Computed values

- Mo4RuRh7Co4 (Fmm2): r2SCAN (remark: doubtful: it includes the strain energy of another functional's geometry) energy of mixing from MoRu2Co and MoRh2Co in the Pmm2 structure 28.14 meV/atom